Computed values

ZnTaO₃F (P1̄), Va_O, on the 2i (0.24, 0.31, 0.5) site by r2SCAN with HSE06 band edges (remark: further charges may be stable) => ZPL (h⁺ capture at q = 0) 3.69 eV, lattice relaxation energy for hole capture by the 0 charge state 2.31 eV, luminescence band maximum for radiative capture of a hole by the defect with charge 0 1.38 eV, spectral width of the emission at room temperature (h⁺ capture, initial q = 0) 0.85 eV
tetragonal strontium stannate, Oᵢ by r2SCAN with HSE06 band edges (remark: further charges may be stable) => ZPL (h⁺ capture at q = -2) 2.71 eV, lattice relaxation energy for hole capture by the -2 charge state 1.31 eV, mean phonon energy E_ph for capture of a hole by the -2 charge state 34 meV, lower-bound Huang-Rhys factor for capture of a hole by the defect with charge -2 38.9, ΔE_b (classical, nonradiative hole capture, q = -2) 0.37 eV, luminescence band maximum for radiative capture of a hole by the defect with charge -2 1.40 eV
AcBi3S6 (P21/m), S on Bi's site, site 2e at 0.34 0.25 0.9 by r2SCAN+rVV10 with HSE06 band edges (remark: further charges may be stable) => ZPL (h⁺ capture at q = -1) 1.03 eV, lattice relaxation energy for hole capture by the -1 charge state 0.40 eV, mean phonon energy E_ph for capture of a hole by the -1 charge state 21 meV, lower-bound Huang-Rhys factor for capture of a hole by the defect with charge -1 19.4, ΔE_b (classical, nonradiative hole capture, q = -1) 0.25 eV, luminescence band maximum for radiative capture of a hole by the defect with charge -1 0.63 eV
silicon diselenide (I4̄2d), Va_Se by r2SCAN+rVV10 with HSE06 band edges => ZPL (h⁺ capture at q = -1) 2.35 eV, lattice relaxation energy for hole capture by the -1 charge state 0.57 eV, mean phonon energy E_ph for capture of a hole by the -1 charge state 22 meV, lower-bound Huang-Rhys factor for capture of a hole by the defect with charge -1 26.1, ΔE_b (classical, nonradiative hole capture, q = -1) 1.39 eV, luminescence band maximum for radiative capture of a hole by the defect with charge -1 1.78 eV
C₅H₅AgClN₃O₃ (P2₁2₁2), Va_H, 4c site (0.26, 0.53, 0.7) by r2SCAN+rVV10 with HSE06 band edges => zero-phonon line for electron capture in charge state 0 1.91 eV, lattice reorganization energy λ (e⁻ capture, initial q = 0) 0.41 eV, mean phonon energy E_ph for capture of an electron by the 0 charge state 67 meV, classical electron capture barrier ΔE_b (initial charge 0) 1.36 eV, peak photon energy emitted if electron capture by the 0 charge state is radiative 1.50 eV, emission linewidth at room temperature for electron capture by the 0 charge state 0.42 eV
AgAlSiSe₄ (I4̄), Se_Al by r2SCAN+rVV10 with HSE06 band edges (remark: further charges may be stable) => zero-phonon line for electron capture in charge state 0 1.67 eV, lattice reorganization energy λ (e⁻ capture, initial q = 0) 0.37 eV, mean phonon energy E_ph for capture of an electron by the 0 charge state 31 meV, lower bound on the Huang–Rhys factor S for electron capture in charge state 0 11.9, classical electron capture barrier ΔE_b (initial charge 0) 1.16 eV, peak photon energy emitted if electron capture by the 0 charge state is radiative 1.30 eV
TaRuSb (F-43m), Ta vacancy by r2SCAN with HSE06 band edges => ZPL (h⁺ capture at q = 0) 0.74 eV, lattice relaxation energy for hole capture by the 0 charge state 0.20 eV, mean phonon energy E_ph for capture of a hole by the 0 charge state 21 meV, lower-bound Huang-Rhys factor for capture of a hole by the defect with charge 0 9.6, ΔE_b (classical, nonradiative hole capture, q = 0) 0.36 eV, luminescence band maximum for radiative capture of a hole by the defect with charge 0 0.54 eV
thulium oxyiodide (P4/nmm), Oᵢ by r2SCAN+rVV10 with HSE06 band edges (remark: further charges may be stable) => zero-phonon line for electron capture in charge state -1 1.37 eV, lattice reorganization energy λ (e⁻ capture, initial q = -1) 1.03 eV, mean phonon energy E_ph for capture of an electron by the -1 charge state 44 meV, classical electron capture barrier ΔE_b (initial charge -1) 0.03 eV
orthorhombic strontium zirconate (Pnma), Va_O, 4c site (0.48, 0.25, 0.57) by r2SCAN with HSE06 band edges (remark: further charges may be stable) => ZPL (h⁺ capture at q = +1) 3.60 eV, mean phonon energy E_ph for capture of a hole by the +1 charge state 53 meV, luminescence band maximum for radiative capture of a hole by the defect with charge +1 2.52 eV
Ba₂CaUO₆ (C2/m), Ca_U by r2SCAN with HSE06 band edges => zero-phonon line for electron capture in charge state -3 1.93 eV, lattice reorganization energy λ (e⁻ capture, initial q = -3) 1.17 eV, mean phonon energy E_ph for capture of an electron by the -3 charge state 42 meV, lower bound on the Huang–Rhys factor S for electron capture in charge state -3 27.6, classical electron capture barrier ΔE_b (initial charge -3) 0.12 eV, peak photon energy emitted if electron capture by the -3 charge state is radiative 0.76 eV
AgCuAl₂Te₄ (I4̄), Mn_Cu by r2SCAN+rVV10 with HSE06 band edges => ZPL (h⁺ capture at q = 0) 1.76 eV, lattice relaxation energy for hole capture by the 0 charge state 0.13 eV, mean phonon energy E_ph for capture of a hole by the 0 charge state 24 meV, luminescence band maximum for radiative capture of a hole by the defect with charge 0 1.62 eV
K₄Na₂Si₆O₁₅ (C2/c), F_O, crystallographic site 8f, atomic coordinates (0.14, 0.11, 0.62) by r2SCAN with HSE06 band edges => ZPL (h⁺ capture at q = -1) 4.67 eV, lattice relaxation energy for hole capture by the -1 charge state 1.96 eV, mean phonon energy E_ph for capture of a hole by the -1 charge state 64 meV, lower-bound Huang-Rhys factor for capture of a hole by the defect with charge -1 30.8, ΔE_b (classical, nonradiative hole capture, q = -1) 0.94 eV, luminescence band maximum for radiative capture of a hole by the defect with charge -1 2.72 eV
Mg3TeO6 (R3), interstitial Te by r2SCAN with HSE06 band edges (remark: further charges may be stable) => zero-phonon line for electron capture in charge state +4 2.63 eV, lattice reorganization energy λ (e⁻ capture, initial q = +4) 1.66 eV, classical electron capture barrier ΔE_b (initial charge +4) 0.14 eV
Cd₃BeTe₄ (I4̄2m), Beᵢ by r2SCAN+rVV10 with HSE06 band edges (remark: further charges may be stable) => ZPL (h⁺ capture at q = 0) 1.49 eV, lattice relaxation energy for hole capture by the 0 charge state 0.54 eV, luminescence band maximum for radiative capture of a hole by the defect with charge 0 0.95 eV, spectral width of the emission at room temperature (h⁺ capture, initial q = 0) 0.41 eV
titanium dioxide-II (Pbcn), Cr_Ti by r2SCAN with HSE06 band edges => zero-phonon line for electron capture in charge state 0 2.29 eV, lattice reorganization energy λ (e⁻ capture, initial q = 0) 0.81 eV, mean phonon energy E_ph for capture of an electron by the 0 charge state 78 meV, lower bound on the Huang–Rhys factor S for electron capture in charge state 0 10.4, classical electron capture barrier ΔE_b (initial charge 0) 0.68 eV, peak photon energy emitted if electron capture by the 0 charge state is radiative 1.48 eV
silver indium tungstate (P2/c), Oᵢ by r2SCAN with HSE06 band edges (remark: further charges may be stable) => ZPL (h⁺ capture at q = -2) 2.00 eV
MgSn(BO₃)₂ (R3̄), Hᵢ by r2SCAN with HSE06 band edges => ZPL (h⁺ capture at q = -1) 4.05 eV, lattice relaxation energy for hole capture by the -1 charge state 2.05 eV, mean phonon energy E_ph for capture of a hole by the -1 charge state 89 meV, lower-bound Huang-Rhys factor for capture of a hole by the defect with charge -1 23.1, ΔE_b (classical, nonradiative hole capture, q = -1) 0.49 eV, luminescence band maximum for radiative capture of a hole by the defect with charge -1 2.00 eV
Li5TaO5 (C2/m), interstitial Ta by r2SCAN with HSE06 band edges (remark: further charges may be stable) => ZPL (h⁺ capture at q = +3) 3.50 eV, lattice relaxation energy for hole capture by the +3 charge state 1.45 eV, mean phonon energy E_ph for capture of a hole by the +3 charge state 55 meV, lower-bound Huang-Rhys factor for capture of a hole by the defect with charge +3 26.1, ΔE_b (classical, nonradiative hole capture, q = +3) 0.73 eV, luminescence band maximum for radiative capture of a hole by the defect with charge +3 2.06 eV
AgGaSiSe₄ (I4̄), Ag_Ga by r2SCAN+rVV10 with HSE06 band edges (remark: further charges may be stable) => zero-phonon line for electron capture in charge state -1 1.38 eV, lattice reorganization energy λ (e⁻ capture, initial q = -1) 0.11 eV, peak photon energy emitted if electron capture by the -1 charge state is radiative 1.27 eV, emission linewidth at room temperature for electron capture by the -1 charge state 0.17 eV
Mg3WO6 (R-3), Sm on Mg's site by r2SCAN with HSE06 band edges (remark: further charges may be stable) => ZPL (h⁺ capture at q = 0) 3.61 eV, lattice relaxation energy for hole capture by the 0 charge state 0.98 eV, mean phonon energy E_ph for capture of a hole by the 0 charge state 80 meV, lower-bound Huang-Rhys factor for capture of a hole by the defect with charge 0 12.3, ΔE_b (classical, nonradiative hole capture, q = 0) 1.75 eV, luminescence band maximum for radiative capture of a hole by the defect with charge 0 2.63 eV
Ba₂HfSe₂S₂ (I4/mmm), Nb_Hf by r2SCAN+rVV10 with HSE06 band edges (remark: further charges may be stable) => ZPL (h⁺ capture at q = 0) 0.85 eV, lattice relaxation energy for hole capture by the 0 charge state 0.27 eV, mean phonon energy E_ph for capture of a hole by the 0 charge state 25 meV, lower-bound Huang-Rhys factor for capture of a hole by the defect with charge 0 11.1, ΔE_b (classical, nonradiative hole capture, q = 0) 0.31 eV, luminescence band maximum for radiative capture of a hole by the defect with charge 0 0.58 eV
BaSr2MgSi2O8 (P-3m1), Ba vacancy by r2SCAN with HSE06 band edges (remark: further charges may be stable) => zero-phonon line for electron capture in charge state -1 4.95 eV, lattice reorganization energy λ (e⁻ capture, initial q = -1) 1.42 eV, mean phonon energy E_ph for capture of an electron by the -1 charge state 69 meV, lower bound on the Huang–Rhys factor S for electron capture in charge state -1 20.6, classical electron capture barrier ΔE_b (initial charge -1) 2.19 eV, peak photon energy emitted if electron capture by the -1 charge state is radiative 3.53 eV
zincblende silicon carbide, Na_Si by hybrid DFT (HSE06) (remark: further charges may be stable) => ZPL (h⁺ capture at q = -1) 1.68 eV, lattice relaxation energy for hole capture by the -1 charge state 0.34 eV, mean phonon energy E_ph for capture of a hole by the -1 charge state 76 meV, lower-bound Huang-Rhys factor for capture of a hole by the defect with charge -1 4.5, ΔE_b (classical, nonradiative hole capture, q = -1) 1.32 eV, luminescence band maximum for radiative capture of a hole by the defect with charge -1 1.34 eV
MgSiAsP (Cc), O on P's site by r2SCAN with HSE06 band edges => ZPL (h⁺ capture at q = 0) 1.04 eV, lattice relaxation energy for hole capture by the 0 charge state 0.43 eV, mean phonon energy E_ph for capture of a hole by the 0 charge state 29 meV, lower-bound Huang-Rhys factor for capture of a hole by the defect with charge 0 15.0, ΔE_b (classical, nonradiative hole capture, q = 0) 0.22 eV, luminescence band maximum for radiative capture of a hole by the defect with charge 0 0.62 eV